DFT results

## tetragonal AgIrCoTi (P4222)
PBEsol results
cell volume V: 226.1 Å³
number of atoms in the cell: 16

## monoclinic MgCa3B8O16 (Pc)
r2SCAN results
cell volume: 561.7 Å³
number of formula units Z: 2

## trigonal Sn2Cu3Ni6Pd (P-3m1)
SevenNet-0 (machine-learned potential) results
unit cell volume (Z = 1): 154.9 Å³
volume per atom: 12.91 Å³

## KB2PO6 (P-1)
SevenNet-0 (machine-learned potential) results
conventional cell volume (10 atoms): 109.4 Å³

## LiCu2 (P6/mmm)
PET-OMat-S (machine-learned potential) results
volume of the unit cell (3 atoms): 37.98 Å³
volume per atom: 12.66 Å³

## tetragonal ZnCd2MgTe4 (I-4)
r2SCAN results
cell volume: 529.4 Å³
number of formula units Z: 2

## trigonal RaP2O6 (P-31m)
PET-MAD-S 1.6 (machine-learned potential) results
unit cell volume (Z = 1): 110.3 Å³

## α-quartz silica
MACE-MPA-0 (machine-learned potential) results
cell volume (9 atoms): 120.4 Å³

## Y2Rh5AgB2 (P4/mbm)
r2SCAN results
volume of the unit cell: 292.0 Å³
number of atoms in the cell: 20

## trigonal TlMgSbCl6 (P312)
r2SCAN results
cell volume V: 275.5 Å³
number of formula units Z: 1

## SnSiGeN4 (Pm)
r2SCAN results
unit cell volume: 180.6 Å³
number of formula units Z: 2
volume per atom: 12.90 Å³

## AuCuAl2Te4 (I-42m)
PBEsol results
unit-cell volume (Z = 2): 449.7 Å³

## orthorhombic InBAl2P4 (Pmm2)
PBEsol results
cell volume V: 151.2 Å³
number of formula units Z: 1

## Sc3CoGa3Ge2 (P-62m)
HSE06 results
unit cell volume (9 atoms): 150.0 Å³
volume per atom: 16.67 Å³

## Cs2PdH4 (I4/mmm)
PBEsol results
unit-cell volume: 331.1 Å³
number of atoms in the cell: 14

## tetragonal Al4PSbAs2 (I-4)
GFN1-xTB (tight binding) results
unit cell volume (16 atoms): 357.3 Å³

## tetragonal In2Ni9Tb (P4/mbm)
r2SCAN results
unit cell volume: 320.9 Å³
number of formula units Z: 2

## rhombohedral Zn3CuTi2 (R-3m)
PBEsol results
cell volume (hexagonal axes): 253.8 Å³
number of atoms in the cell: 18
volume per atom: 14.10 Å³

## Sr3FeRuO7 (I4mm)
r2SCAN results
cell volume V (Z = 2): 311.3 Å³

## orthorhombic HfZrSr2O6 (Pmm2)
PBE results
volume of the unit cell (10 atoms): 144.1 Å³
volume per atom: 14.41 Å³

## orthorhombic Au2VNb2 (Fmmm)
PBEsol results
remark: doubtful: it relaxed to a cell whose proportions differ from the given one's by over 8%
unit cell volume: 327.9 Å³
number of formula units Z: 4

## hexagonal HfSc2SrO6 (P-6m2)
PET-OMat-S (machine-learned potential) results
unit-cell volume: 145.3 Å³
number of formula units Z: 1
volume per atom: 14.53 Å³

## In3SbS4 (I-43m)
PET-MAD-S 1.6 (machine-learned potential) results
volume of the unit cell: 437.7 Å³
number of formula units Z: 2

## trigonal Mo2HfCN2 (P3m1)
PBEsol results
unit cell volume (6 atoms): 63.19 Å³